r2SCAN run on NbAl₄C₅ (space group No. 87) finished: crystallographic density Dx = 4.325 g cm⁻³, mean nearest-neighbour distance = 2.126 angstrom, a = 6.787 angstrom, cell length c = 4.348 angstrom, mean Al-site bond distance (CN = 6) = 2.152 angstrom
r2SCAN run on Zr6C2N (space group P-31m) finished: crystallographic density Dx = 6.33 g cm⁻³
r2SCAN+rVV10 run on CaP₄ (space group No. 92) finished: crystallographic density Dx = 2.38 g cm⁻³, E_coh = 3.86 eV atom⁻¹
r2SCAN run on CuTaTi (space group No. 129) finished: crystallographic density Dx = 10.46 g cm⁻³, energy relative to competing phases = 37 meV atom⁻¹, E_coh = 5.57 eV atom⁻¹, DOS at EF = 0.89 per eV per atom
r2SCAN run on La₁₆O₂₅ (space group No. 1) finished: crystallographic density Dx = 5.88 g cm⁻³, energy relative to competing phases = 20 meV atom⁻¹, E_coh = 6.85 eV atom⁻¹
r2SCAN run on YSb₃Se₆ (space group No. 14) finished: crystallographic density Dx = 5.16 g cm⁻³, E_coh = 3.43 eV atom⁻¹
r2SCAN run on InAu₃Mg₄ (space group No. 123) finished: crystallographic density Dx = 9.026 g cm⁻³, mean nearest-neighbour distance = 2.851 angstrom, a = 4.608 angstrom, cell length c = 6.957 angstrom, average distance from the Au site to the atoms in its nearest-neighbour shell = 2.957 angstrom
r2SCAN+rVV10 run on a-S₀.₅Sb₀.₄Te₀.₁ (remark: a learned potential made the glass) finished: mass density ρm = 4.43 g cm⁻³
r2SCAN+rVV10 run on Cu₃Ti₃Sb₄ (space group No. 166) finished: crystallographic density Dx = 7.18 g cm⁻³, energy relative to competing phases = 67 meV atom⁻¹, E_coh = 4.13 eV atom⁻¹, DOS at EF = 0.46 per eV per atom
HSE06 run on CdKRbTe₂ (space group No. 119) finished: crystallographic density Dx = 4.083 g cm⁻³, mean nearest-neighbour distance = 3.325 angstrom, a = 5.035 angstrom, cell length c = 15.79 angstrom, mean K-site bond distance (CN = 4) = 3.122 angstrom
r2SCAN+rVV10 run on Na2NiRh3Si4 (space group Pmm2) finished: crystallographic density Dx = 5.52 g cm⁻³, energy relative to competing phases = 150 meV atom⁻¹, E_coh = 4.86 eV atom⁻¹, DOS at EF = 0.52 per eV per atom
r2SCAN run on Sc2FeAg (space group P4/mmm) finished: crystallographic density Dx = 5.81 g cm⁻³
r2SCAN+rVV10 run on HfIn₂F₆ (space group No. 164) finished: crystallographic density Dx = 4.80 g cm⁻³
r2SCAN+rVV10 run on a-Sb₃₆Se₆₄ (remark: a learned potential made the glass) finished: mass density ρm = 5.14 g cm⁻³
r2SCAN run on Bi5Fe2O12 (space group C2/m) finished: crystallographic density Dx = 8.61 g cm⁻³, energy relative to competing phases = 43 meV atom⁻¹, E_coh = 4.15 eV atom⁻¹, DOS at EF = 0.20 per eV per atom
r2SCAN run on Ni₁₇La₂ (space group No. 166) finished: crystallographic density Dx = 8.73 g cm⁻³, energy relative to competing phases = 25 meV atom⁻¹, E_coh = 4.70 eV atom⁻¹, DOS at EF = 1.00 per eV per atom
r2SCAN+rVV10 run on amorphous Sb9Te54Se37 (remark: a learned potential made the glass) finished: mass density ρm = 5.37 g cm⁻³
r2SCAN+rVV10 run on HfAg₃F₇ (space group No. 8) finished: crystallographic density Dx = 6.87 g cm⁻³, energy relative to competing phases = 27 meV atom⁻¹, E_coh = 4.55 eV atom⁻¹
r2SCAN run on Mg₃Sr₅Ge₄ (space group No. 215) finished: crystallographic density Dx = 3.566 g cm⁻³, mean nearest-neighbour distance = 3.094 angstrom, a = 7.200 angstrom, Mg–neighbour distance averaged over the 4 closest atoms = 3.094 angstrom, Sr–neighbour distance averaged over the 4 closest atoms = 3.133 angstrom
r2SCAN run on La2ZnPtO6 (space group P21/c) finished: crystallographic density Dx = 8.34 g cm⁻³, energy relative to competing phases = -35 meV atom⁻¹, E_coh = 5.66 eV atom⁻¹
r2SCAN run on TaCoCa₂O₆ (space group No. 11) finished: crystallographic density Dx = 5.96 g cm⁻³, energy relative to competing phases = 61 meV atom⁻¹, E_coh = 6.18 eV atom⁻¹
r2SCAN run on Sc2Ti2O7 (space group C2/m) finished: crystallographic density Dx = 3.43 g cm⁻³, E_coh = 6.95 eV atom⁻¹
r2SCAN run on Sn₄FeMn (space group No. 97) finished: crystallographic density Dx = 8.08 g cm⁻³, E_coh = 3.39 eV atom⁻¹, DOS at EF = 0.47 per eV per atom
r2SCAN run on AgRuCo (space group No. 107) finished: crystallographic density Dx = 10.56 g cm⁻³, mean nearest-neighbour distance = 2.551 angstrom, a = 2.719 angstrom, cell length c = 11.40 angstrom, mean Ru-site bond distance (CN = 12) = 2.695 angstrom